## glassy Ge3Si3Se4
r²SCAN+rVV10 results
remark: a learned potential made the glass
harmonic specific heat at 100 K: 0.227 J g⁻¹ K⁻¹
harmonic specific heat at 150 K: 0.289 J g⁻¹ K⁻¹
harmonic specific heat at 200 K: 0.326 J g⁻¹ K⁻¹
harmonic specific heat at 250 K: 0.349 J g⁻¹ K⁻¹
harmonic specific heat at 300 K: 0.363 J g⁻¹ K⁻¹
harmonic specific heat at 400 K: 0.379 J g⁻¹ K⁻¹

## glassy Se-Te-Sb-Ge (12 at.% Te, 11 at.% Sb and 10 at.% Ge, balance Se)
r²SCAN+rVV10 results
remark: a learned potential made the glass
harmonic specific heat at 500 K: 0.276 J g⁻¹ K⁻¹
harmonic specific heat at 600 K: 0.277 J g⁻¹ K⁻¹

## amorphous Al oxynitride with 50% N
r²SCAN+rVV10 results
remark: a learned potential made the glass
harmonic specific heat at 100 K: 0.195 J g⁻¹ K⁻¹
harmonic specific heat at 150 K: 0.368 J g⁻¹ K⁻¹
harmonic specific heat at 200 K: 0.527 J g⁻¹ K⁻¹
harmonic specific heat at 250 K: 0.661 J g⁻¹ K⁻¹
harmonic specific heat at 300 K: 0.768 J g⁻¹ K⁻¹
harmonic specific heat at 400 K: 0.917 J g⁻¹ K⁻¹

## glassy Te-Se-Ge (32 at.% Se and 31 at.% Ge, balance Te)
r²SCAN+rVV10 results
remark: a learned potential made the glass
harmonic specific heat at 500 K: 0.258 J g⁻¹ K⁻¹
harmonic specific heat at 600 K: 0.260 J g⁻¹ K⁻¹